{"formula": "Ag₂CrTi₂S₆", "sg": "C2/m", "xc": "r²SCAN with spin–orbit coupling", "magneto-crystalline anisotropy energy density K_MCA [MJ/m³]": 0.0025, "magnetocrystalline energy [meV per magnetic atom]": 0.0033}